DFT results

MACE-MPA-0 (machine-learned potential) predicts that orthorhombic MoNi in Pmma (at the lattice parameters of MoIr) has a lowest zone-center optical phonon frequency (negative if imaginary) of 28.12 cm⁻¹.